Calculated properties

When BaAc2Pd3 (Cmcm, No. 63) is calculated with r2SCAN+rVV10, the conventional cell volume (Z = 4) is 684.5 Å³.

When La6InPb2 (P-62m, No. 189) is calculated with HSE06, the conventional cell volume is 310.9 Å³ and the number of atoms in the cell is 9.

We ran r²SCAN on Ca3Ni2Al2 (Pbcm, No. 57) and found that its conventional cell volume is 611.0 Å³ and its number of atoms in the cell is 28.

When Cs2Al2S3O (R-3m, No. 166) is calculated with PBE, the conventional cell volume (hexagonal axes, 24 atoms) is 687.6 Å³.

We ran PBE+D3(BJ) on Hf3ZrTe4SSe3 (Cm, No. 8) and found that its conventional cell volume (24 atoms) is 634.7 Å³ and its volume per atom is 26.45 Å³.

When Hf2Ni21B6 (Fm-3m) is calculated with r²SCAN, the conventional cell volume is 1147 Å³ and the number of atoms in the cell is 116.

When ScZr2P (Cmcm, No. 63) is calculated with r2SCAN+SOC, the conventional cell volume is 321.6 Å³, the number of atoms in the cell is 16 and the volume per atom is 20.10 Å³.

We ran r²SCAN on Ga6NP3As2 (Pm, No. 6) and found that its conventional cell volume (Z = 1) is 232.1 Å³.